{"compound": "(11-20)-oriented Cd2ZnSeTe2 surface", "space_group": "P3m1, no. 156", "system": "4.4 Å film", "method": "PBEsol", "mean nearest-neighbour (NN) spacing [Å]": 2.573, "height difference between the highest and lowest nuclei in the film [Å]": 2.993, "minimum interatomic distance [Å]": 2.557}
{"compound": "neodymium iron nickel boride NdFeNi3B", "space_group": "P6/mmm, no. 191", "system": "double counting: fixed, kelvin: 600", "method": "PBEsol+DMFT at 600 K with a fixed double counting", "remark": "4f levels left out", "proportion of states on the magnetic ions at the poorer edge of the DMFT band gap, defined as 0 if the gap is absent or set by a broad band [%]": 0.0}
{"compound": "PH4Cl", "space_group": "F-43m, no. 216", "method": "vdW-DF2", "theoretical density [g/cm³]": 1.18}
{"compound": "wurtzite ZnSe", "space_group": "P63mc, no. 186", "method": "LDA", "E − EZB [meV atom⁻¹]": 2.48}
{"compound": "LiNi5CoO8", "space_group": "P-1", "method": "r2SCAN", "remark": "the magnetic order is undecided", "site magnetic moment (max.) [Bohr magnetons]": 2.76, "Js [T]": 0.00, "modulus of the electron spin polarization P(EF) [%]": 100, "lowest energy among non-FM spin configurations, referenced to FM [meV per magnetic atom]": -113}
{"compound": "Mg-In compound Mg3In", "space_group": "I4/mmm, no. 139", "method": "r2SCAN", "photon-energy span of the hyperbolic band [eV]": 0.00, "metric chroma (C*)": 1, "CIE 1976 lightness (L*)": 94, "a* value": 1, "CIELAB b*": 0.00, "minimum principal-axis plasma energy ħω_p,min [eV]": 7.95}
{"compound": "CsNa(OH)2·4H2O", "space_group": "P4mm, no. 99", "method": "r²SCAN+rVV10", "theoretical density [g/cm³]": 2.63, "E_compound − E_competing phases [meV atom⁻¹]": 25, "cohesive energy Ec [eV/atom]": 3.58}
{"compound": "tantalum vanadium oxide Ta3VO10", "space_group": "Pmm2, no. 25", "method": "PBE+U", "remark": "doubtful", "hole effective mass mh* harmonically averaged over directions [mₑ]": 2.311}
{"compound": "Li2AgF6", "space_group": "P21/c", "method": "r2SCAN", "formation energy from the elements [eV/atom]": -1.98}
{"compound": "WMoS2Se2", "space_group": "Cm, no. 8", "system": "isolated sheet, 2 layers", "method": "optB88-vdW", "cleavage energy Ecl [J m-2]": 0.43}
{"compound": "(10-10)-oriented NiAs-type NiS surface", "system": "11.9 Å film", "method": "PBE", "work function [eV]": 5.38}
{"compound": "rock-salt NbC", "space_group": "Fm-3m", "measured": "electron–phonon coupling constant = 0.61", "method": "PBEsol", "electron-phonon coupling strength λ": 0.797, "electronic mean free path ℓ at 300 K [nm]": 4.130}
{"compound": "Sr7ClF13", "space_group": "P-6, no. 174", "method": "r2SCAN", "theoretical density [g/cm³]": 4.53, "E_compound − E_competing phases [meV atom⁻¹]": 42, "cohesive energy Ec [eV/atom]": 5.31}
{"compound": "Na2AlBS4", "space_group": "P2/c", "method": "r2SCAN", "high-frequency dielectric constant": 4.14}
{"compound": "ordered ScGa0.5Al0.5", "space_group": "Cmcm, no. 63", "method": "r2SCAN", "theoretical density [g/cm³]": 4.00, "E_compound − E_competing phases [meV atom⁻¹]": 31, "cohesive energy Ec [eV/atom]": 4.19, "D(EF) [per eV per atom]": 0.67}
{"compound": "VNbCO", "space_group": "P3m1, no. 156", "method": "PET-MAD-S 1.6 (machine-learned potential)", "lowest q = 0 optical phonon frequency ν_opt (minus sign if imaginary) [cm-1]": 156.3}